| Crystal | Symmetry | Case | Functional | Remark | Result |
|---|---|---|---|---|---|
| Bi1 La1 Mg2 O6 | R-3 | - | PBEsol | - | hole eff. mass (directional harmonic avg.) 1.932 m0; arithmetic mean of the Voigt and Reuss shear moduli 64.93 GPa; isotropic Young's modulus in the Voigt–Reuss–Hill (VRH) scheme 166.2 GPa; c11 222.3 GPa; c12 91.30 GPa |
| Cs1 Rb1 Te1 | P42/mmc | - | rSCAN | - | hole eff. mass (directional harmonic avg.) 1.992 m0; ΔE relative to P4/nmm 9.32 meV atom⁻¹ |
| Ca3 Cu2 Mg2 P4 | P-3m1 | - | optPBE-vdW | - | hole eff. mass (directional harmonic avg.) 0.202 m0 |
| Mg1 Pb4 Se3 Te2 | R-3m | - | PBEsol | doubtful: the gap is so narrow that the bands may be inverted | hole eff. mass (directional harmonic avg.) 0.146 m0 |
| Cd1 Hg1 Te4 Zn2 | P-42m | - | GLLB-SC | - | hole eff. mass (directional harmonic avg.) 0.135 m0 |
| Al4 As4 In1 Sb1 | R3m | (0001) biaxial strain, ε = +1% | SCAN | - | hole eff. mass (directional harmonic avg.) 0.241 m0 |
| Mg2BeCd3S6 | P3m1 | - | GLLB-SC | - | hole eff. mass (directional harmonic avg.) 0.632 m0 |